| crystal | space group | system | experimental value | theory | result |
|---|---|---|---|---|---|
| TaNbTi2C2 | P3m1, trigonal | - | - | MACE-MPA-0 (machine-learned potential) | lowest zone-center optical phonon frequency (negative if imaginary) 48.42 1/cm |
| Ba3SiO | Imma | at 4.5 GPa | - | DFT (PBEsol) | lowest zone-center optical phonon frequency (negative if imaginary) 14.43 1/cm |
| CoNiGeSi3 | R3m, rhombohedral | uniaxial [0001] strain of +0.8% | - | r2SCAN meta-GGA | lowest zone-center optical phonon frequency (negative if imaginary) 105.8 1/cm |
| MnRh2Al3 | P4/mmm, tetragonal | under biaxial strain of +2% in the (110) plane | - | HSE06 hybrid DFT | lowest zone-center optical phonon frequency (negative if imaginary) 97.14 1/cm |
| In3Al2SbTe6 | C2/m, monoclinic | - | - | DFT (PBEsol) | lowest zone-center optical phonon frequency (negative if imaginary) 47.79 1/cm |
| Hg3GeO4 | P1, triclinic | - | - | r²SCAN+D3(BJ) | lowest zone-center optical phonon frequency (negative if imaginary) 45.82 1/cm; average high-frequency dielectric constant 5.083; long-wavelength index of refraction (isotropic average) 2.255 |
| In2Ga3AsBi4 | R3m, rhombohedral | - | - | r2SCAN meta-GGA | lowest zone-center optical phonon frequency (negative if imaginary) 21.54 1/cm |
| Pb2Sn2SeSTe2 | Pm, monoclinic | - | - | DFT (PBEsol) | lowest zone-center optical phonon frequency (negative if imaginary) 22.36 1/cm |
| Al4AsBi3 | P-43m, cubic | - | - | DFT (PBEsol) | lowest zone-center optical phonon frequency (negative if imaginary) 42.03 1/cm |
| Ag2ZnSnTe4 | I-42m | - | - | r2SCAN meta-GGA | lowest zone-center optical phonon frequency (negative if imaginary) 33.83 1/cm |
| IrCu2Al4 | Cmmm, orthorhombic | - | - | DFT-LDA | lowest zone-center optical phonon frequency (negative if imaginary) 99.72 1/cm |
| YScIn2N4 | P2/m, monoclinic | - | - | r2SCAN meta-GGA | lowest zone-center optical phonon frequency (negative if imaginary) 112.1 1/cm; isotropic average of the lattice thermal conductivity tensor at 300 K 8.454 W/m-K; mean κ_lat of the monoisotopic crystal at T = 300 K 8.457 W/m-K |
| monoclinic diarsenic tritelluride | - | under biaxial strain of +2% in the (001) plane | - | PET-MAD-S 1.6+D3(BJ) (machine-learned potential) | lowest zone-center optical phonon frequency (negative if imaginary) 36.03 1/cm |
| AuGeTe4 | C2/m, monoclinic | - | - | DFT (PBEsol) | lowest zone-center optical phonon frequency (negative if imaginary) 37.14 1/cm |
| Rb4ClBr3 | Pm-3m | - | - | BEEF-vdW | lowest zone-center optical phonon frequency (negative if imaginary) 29.22 1/cm |
| HfAuLi2 | F-43m, cubic | - | - | DFT (PBEsol) | lowest zone-center optical phonon frequency (negative if imaginary) 125.3 1/cm |
| B2NP | R3m, rhombohedral | - | - | HSE06 hybrid DFT | lowest zone-center optical phonon frequency (negative if imaginary) 201.8 1/cm |
| Mg4CuGa | I422, tetragonal | under biaxial strain of +1.5% in the (100) plane | - | r2SCAN meta-GGA | lowest zone-center optical phonon frequency (negative if imaginary) 112.7 1/cm |
| carborundum | P4_2/mnm, tetragonal | uniaxial [100] strain of -1% | SiC (4H, P63mc): thermal conductivity 4.9 W/(cm K) (very high purity, lightly n-type); unstrained SiC (4H, P63mc): thermal conductivity 345 W/(m K) (single crystal, along c, 300 K, semi-insulating); unstrained SiC (6H, P63mc): thermal conductivity 490 W/(m K) (single crystal, in the basal plane, 300 K, high purity) | DFT (PBEsol) | lowest zone-center optical phonon frequency (negative if imaginary) 138.6 1/cm; isotropic average of the lattice thermal conductivity tensor at 300 K 402.6 W/m-K; phonon thermal conductivity κ_ph in the plane normal to c at 300 K 343.2 W/m-K; κ_ph ∥ c at 300 K 521.5 W/m-K; mean κ_lat of the monoisotopic crystal at T = 300 K 440.4 W/m-K |
| rutile magnesium difluoride | P4_2/mnm, tetragonal | relaxed from the Pnnm structure | thermal conductivity 14.7 W/(m K) (polycrystal, hot-pressed), thermal conductivity 21 W/(m K) (single crystal, in the basal plane), thermal conductivity 21 W/(m K) (rutile, single crystal, along c, 300 K) | DFT (PBEsol) | lowest zone-center optical phonon frequency (negative if imaginary) 83.31 1/cm; isotropic average of the lattice thermal conductivity tensor at 300 K 20.18 W/m-K; phonon thermal conductivity κ_ph in the plane normal to c at 300 K 16.76 W/m-K; κ_ph ∥ c at 300 K 27.02 W/m-K; mean κ_lat of the monoisotopic crystal at T = 300 K 20.46 W/m-K |
| Zr2Ge | I4/mcm, tetragonal | - | - | HISS | lowest zone-center optical phonon frequency (negative if imaginary) 129.9 1/cm |
| MgPb2I6 | C2/m | -3% uniaxial strain along [010] | - | r²SCAN+D3(BJ) | lowest zone-center optical phonon frequency (negative if imaginary) 15.58 1/cm |
| orthorhombic indium orthovanadate | - | +1.5% biaxial strain in (100), no Poisson relaxation | - | DFT (PBEsol) | lowest zone-center optical phonon frequency (negative if imaginary) 103.8 1/cm; average high-frequency dielectric constant 4.133; long-wavelength index of refraction (isotropic average) 2.033 |
| Cr2Hf2C3 | C2/m | - | - | PET-OMat-S (machine-learned potential) | lowest zone-center optical phonon frequency (negative if imaginary) 127.8 1/cm |
| Pd3Cu | I4/mmm | - | - | HSE06 hybrid DFT | lowest zone-center optical phonon frequency (negative if imaginary) 131.8 1/cm |
| TaPtSe3Te | Cm, monoclinic | under biaxial strain of -3.6% in the (100) plane | - | rVV10 | lowest zone-center optical phonon frequency (negative if imaginary) 69.84 1/cm |
| Mg2Zn2S3Se | Pm | - | - | r2SCAN meta-GGA | lowest zone-center optical phonon frequency (negative if imaginary) 66.96 1/cm; average high-frequency dielectric constant 4.700; long-wavelength index of refraction (isotropic average) 2.168 |
| ordered Cu5Sn0.5Ge0.5 | C2/m, monoclinic | P = 3 GPa | - | DFT (PBEsol) | lowest zone-center optical phonon frequency (negative if imaginary) 73.65 1/cm |
| NiCu | R-3m, rhombohedral | - | - | PET-OMat-S (machine-learned potential) | lowest zone-center optical phonon frequency (negative if imaginary) 91.29 1/cm |
| Nb2WZn | P4/mmm | - | - | DFT (PBEsol) | lowest zone-center optical phonon frequency (negative if imaginary) 147.7 1/cm |
| Be3Zn2Te5 | R3m, rhombohedral | - | - | r2SCAN meta-GGA | lowest zone-center optical phonon frequency (negative if imaginary) 36.45 1/cm; average high-frequency dielectric constant 7.231; long-wavelength index of refraction (isotropic average) 2.689; birefringence Δn (n_e − n_o) 0.014 |
| tellurium(IV) oxide | P2_12_12_1, orthorhombic | - | TeO2 (paratellurite, P41212): thermal conductivity 3 W/(m K) (single crystal) | DFT (PBEsol) | lowest zone-center optical phonon frequency (negative if imaginary) 56.38 1/cm; isotropic average of the lattice thermal conductivity tensor at 300 K 2.238 W/m-K; mean κ_lat of the monoisotopic crystal at T = 300 K 2.246 W/m-K |